With PBEsol, we obtain for cubic Mg$_2$RuH$_6$ (Fm$\bar{3}$m, no. 225) a volume of the conventional unit cell (Z = 4) of 284.5 Å³ and a volume per atom of 7.901 Å³. With HSE06, we obtain for CaAu2O4 (I41/a) a cell volume V of 364.6 Å³ and a number of atoms in the cell of 28. Calculations on CdSc2SnO6 (R3) with SevenNet-l3i5 (machine-learned potential) yield a unit cell volume (hexagonal axes, Z = 3) of 381.6 Å³ and a volume per atom of 12.72 Å³. Calculations on CrRhIr (I4mm) with r2SCAN yield a unit cell volume (Z = 2) of 81.90 Å³. Calculations on orthorhombic K$_3$Au$_5$Cd$_2$ (Cmmm, no. 65) with r2SCAN yield a cell volume of 561.0 Å³, a number of formula units Z of 2 and a volume per atom of 28.05 Å³. Calculations on rhombohedral Sn$_5$SbTe$_4$ (R$\bar{3}$m, no. 166) with r2SCAN+rVV10 yield a unit-cell volume (hexagonal axes, Z = 3) of 928.5 Å³. Calculations on tetragonal MgPt$_5$Al$_2$ (I4/mmm, no. 139) with PET-OMat-S (machine-learned potential) yield a unit cell volume of 241.9 Å³ and a number of atoms in the cell of 16. Calculations on orthorhombic LaMg$_2$Co (Cmcm, no. 63) with r2SCAN yield a cell volume V (Z = 4) of 367.4 Å³. Calculations on monoclinic In$_5$AsSb$_4$ (Cm, no. 8) with PET-MAD-S 1.6+D3(BJ) (machine-learned potential) yield a cell volume V of 659.9 Å³ and a number of formula units Z of 2. With PET-OMat-S (machine-learned potential), we obtain for Tl2HgSiTe4 (I-42m) a volume of the conventional unit cell of 535.0 Å³ and a number of formula units Z of 2. Calculations on orthorhombic BeCdSeTe (Pmm2, no. 25) with PBE yield a unit cell volume of 103.0 Å³, a number of atoms in the cell of 4 and a volume per atom of 25.75 Å³. With HSE12s, we obtain for orthorhombic YAu (Cmcm, no. 63) a cell volume V of 192.3 Å³ and a number of formula units Z of 4. Calculations on Co2NiSn (P4/mmm) with GAM (remark: doubtful) yield a cell volume (4 atoms) of 53.05 Å³. Calculations on orthorhombic Cu$_2$Bi$_2$TiO$_4$SeS (Cmcm, no. 63) with r2SCAN yield a volume of the unit cell of 649.5 Å³ and a number of atoms in the cell of 44. Calculations on tetragonal MgPb$_2$ZnS$_4$ (I$\bar{4}$, no. 82) with HSE06 yield a unit cell volume of 438.3 Å³ and a number of atoms in the cell of 16. Calculations on tetragonal NbTa$_4$ (I4/mmm, no. 139) with SevenNet-0 (machine-learned potential) yield a unit cell volume (10 atoms) of 182.8 Å³ and a volume per atom of 18.28 Å³. Calculations on orthorhombic YTiCoNi (Pmc2$_1$, no. 26) with SevenNet-0 (machine-learned potential) yield a unit cell volume of 134.6 Å³ and a number of atoms in the cell of 8. With r2SCAN, we obtain for Cu7Pb (Fm-3m) a cell volume V of 424.0 Å³ and a number of atoms in the cell of 32. With SCAN, we obtain for Sc3NiAl5 (P-62m) a volume of the conventional unit cell (Z = 1) of 157.2 Å³ and a volume per atom of 17.47 Å³. Calculations on trigonal Sr$_2$AlGaSn$_2$H$_2$ (P3m1, no. 156) with MACE-MPA-0 (machine-learned potential) yield a volume of the unit cell of 352.5 Å³ and a number of formula units Z of 2. With PET-OMat-S+D3(BJ) (machine-learned potential), we obtain for tetragonal SrAl$_2$ZrO$_6$ (P4/mmm, no. 123) a conventional cell volume of 100.8 Å³, a number of formula units Z of 1 and a volume per atom of 10.08 Å³. Calculations on tetragonal Ca$_2$MgMn$_2$P$_2$O$_2$ (I4/mmm, no. 139) with r2SCAN yield a cell volume V (Z = 2) of 276.3 Å³ and a volume per atom of 15.35 Å³. With r2SCAN, we obtain for orthorhombic CuNbO$_2$(CO$_3$) (Pccn, no. 56) a conventional cell volume of 748.8 Å³, a number of atoms in the cell of 64 and a volume per atom of 11.70 Å³. With MACE-MPA-0 (machine-learned potential), we obtain for AuCu3-type PuAl$_3$ (remark: not the ground state) a cell volume (4 atoms) of 77.94 Å³.